Simulation summary

## PdGa5 contact to AlGaN2(000-1)
r2SCAN with HSE06 band edges results
remark: this method failed its lab check
electron Schottky barrier: 2.02 eV
hole Schottky barrier: 2.17 eV

## I-42m Cu2HgGeS4(110) on R-3c LaAlO3(11-20), fit 2
r2SCAN+rVV10 results
work of interfacial separation: 0.839 J m⁻²
shortest nearest-neighbor distance across the interface: 1.87 Å
interface dipole potential: 0.119 eV